First-principles data

Q: What does r2SCAN meta-GGA give for Cs2 O6 Pt1 Te1 (P-3m1, no. 164)?
A: The calculated bandgap energy is 3.2 eV.

Q: What does HSE06 hybrid DFT give for As vacancy in CaCuAs (P63/mmc) (remark: further charges may be stable)?
A: The (0/+) level relative to the valence band maximum is 0.49 eV and the (0/+) level's depth below the conduction band minimum is 0.02 eV.